tetragonal BiSn2Ga2 [P4/mbm, #127] by DFT-LDA => unit-cell volume (Z = 2) 236.7 Å³, volume per atom 23.67 Å³
Nb2Pd5Pt5 [C2/m] by DFT (r2SCAN) => unit-cell volume (Z = 2) 368.6 Å³